{"formula": "ScTaSbO6", "sg": "P42nm", "xc": "r2SCAN meta-GGA", "remark": "has imaginary modes; may be too low, without LO-TO splitting", "highest phonon frequency [cm-1]": 766}
{"formula": "Zr6O11", "sg": "Pmm2", "xc": "r2SCAN meta-GGA", "highest phonon frequency [cm-1]": 719, "highest longitudinal phonon frequency at gamma [cm-1]": 709, "mean phonon frequency [cm-1]": 354, "Debye temperature of the mean phonon frequency [K]": 678, "widest phonon gap [cm-1]": 0, "zero point energy [meV/atom]": 65.8}
{"formula": "orthorhombic Pb2(CO3)F2", "sg": "Pbcn, no. 60", "xc": "r2SCAN meta-GGA", "highest phonon frequency [cm-1]": 1472, "highest longitudinal phonon frequency at gamma [cm-1]": 1472, "mean phonon frequency [cm-1]": 365, "Debye temperature of the mean phonon frequency [K]": 700, "widest phonon gap [cm-1]": 354, "zero point energy [meV/atom]": 67.8}
{"formula": "triclinic V2S3", "sg": "P-1, no. 2", "xc": "r2SCAN meta-GGA", "highest phonon frequency [cm-1]": 387, "mean phonon frequency [cm-1]": 242, "Debye temperature of the mean phonon frequency [K]": 464, "widest phonon gap [cm-1]": 9, "zero point energy [meV/atom]": 45.0, "isochoric specific heat at 298 K [J/(g K)]": 0.556}
{"formula": "orthorhombic CsK2AuO2", "sg": "Pnma, no. 62", "xc": "r2SCAN meta-GGA", "highest phonon frequency [cm-1]": 612, "highest longitudinal phonon frequency at gamma [cm-1]": 612, "mean phonon frequency [cm-1]": 173, "Debye temperature of the mean phonon frequency [K]": 332, "widest phonon gap [cm-1]": 228, "zero point energy [meV/atom]": 32.2}
{"formula": "Cs3Cr2Cl9", "sg": "P63/mmc", "xc": "r2SCAN+U+rVV10", "highest phonon frequency [cm-1]": 372, "highest longitudinal phonon frequency at gamma [cm-1]": 370, "mean phonon frequency [cm-1]": 160, "Debye temperature of the mean phonon frequency [K]": 308, "widest phonon gap [cm-1]": 45, "zero point energy [meV/atom]": 29.8}
{"formula": "monoclinic MnSe2O5", "sg": "C2/c, no. 15", "xc": "r2SCAN+U", "highest phonon frequency [cm-1]": 908, "highest longitudinal phonon frequency at gamma [cm-1]": 906, "mean phonon frequency [cm-1]": 337, "Debye temperature of the mean phonon frequency [K]": 646, "widest phonon gap [cm-1]": 70, "zero point energy [meV/atom]": 62.6}
{"formula": "monoclinic C6H3Li2N3O7", "sg": "P21, no. 4", "xc": "r2SCAN+rVV10", "highest phonon frequency [cm-1]": 3197, "mean phonon frequency [cm-1]": 800, "Debye temperature of the mean phonon frequency [K]": 1535, "widest phonon gap [cm-1]": 1395, "zero point energy [meV/atom]": 148.8, "isochoric specific heat at 298 K [J/(g K)]": 1.05}
{"formula": "tetragonal Hf2Pd2GaSb", "sg": "I-42d, no. 122", "xc": "r2SCAN meta-GGA", "highest phonon frequency [cm-1]": 214, "highest longitudinal phonon frequency at gamma [cm-1]": 214, "mean phonon frequency [cm-1]": 144, "Debye temperature of the mean phonon frequency [K]": 277, "widest phonon gap [cm-1]": 0, "zero point energy [meV/atom]": 26.9}
{"formula": "monoclinic MgSb2Se4", "sg": "C2/m, no. 12", "xc": "r2SCAN+rVV10", "highest phonon frequency [cm-1]": 279, "highest longitudinal phonon frequency at gamma [cm-1]": 278, "mean phonon frequency [cm-1]": 134, "Debye temperature of the mean phonon frequency [K]": 257, "widest phonon gap [cm-1]": 0, "zero point energy [meV/atom]": 24.9}
{"formula": "monoclinic ordered Mg0.5Zn0.5Te", "sg": "Cm, no. 8", "xc": "r2SCAN+rVV10", "highest phonon frequency [cm-1]": 301, "highest longitudinal phonon frequency at gamma [cm-1]": 301, "mean phonon frequency [cm-1]": 144, "Debye temperature of the mean phonon frequency [K]": 276, "widest phonon gap [cm-1]": 55, "zero point energy [meV/atom]": 26.7}
{"formula": "tetragonal CsNaS", "sg": "P4/nmm, no. 129", "xc": "r2SCAN+rVV10", "highest phonon frequency [cm-1]": 269, "highest longitudinal phonon frequency at gamma [cm-1]": 269, "mean phonon frequency [cm-1]": 133, "Debye temperature of the mean phonon frequency [K]": 255, "widest phonon gap [cm-1]": 12, "zero point energy [meV/atom]": 24.7}
{"formula": "Ba2ZnSb2", "sg": "Ibam", "xc": "r2SCAN+rVV10", "highest phonon frequency [cm-1]": 177, "mean phonon frequency [cm-1]": 96, "Debye temperature of the mean phonon frequency [K]": 184, "widest phonon gap [cm-1]": 0, "zero point energy [meV/atom]": 17.8, "isochoric specific heat at 298 K [J/(g K)]": 0.209}
{"formula": "cubic AgGaCr4Se8", "sg": "F-43m, no. 216", "xc": "r2SCAN meta-GGA", "remark": "may be too low, without LO-TO splitting", "highest phonon frequency [cm-1]": 297}
{"formula": "cubic CeCr2Al20", "sg": "Fd-3m, no. 227", "xc": "r2SCAN meta-GGA", "highest phonon frequency [cm-1]": 421, "mean phonon frequency [cm-1]": 238, "Debye temperature of the mean phonon frequency [K]": 456, "widest phonon gap [cm-1]": 13, "zero point energy [meV/atom]": 44.2, "isochoric specific heat at 298 K [J/(g K)]": 0.650}
{"formula": "tetragonal Zr3Pd4Bi2Sb2", "sg": "I-42m, no. 121", "xc": "r2SCAN meta-GGA", "highest phonon frequency [cm-1]": 213, "highest longitudinal phonon frequency at gamma [cm-1]": 213, "mean phonon frequency [cm-1]": 138, "Debye temperature of the mean phonon frequency [K]": 265, "widest phonon gap [cm-1]": 0, "zero point energy [meV/atom]": 25.7}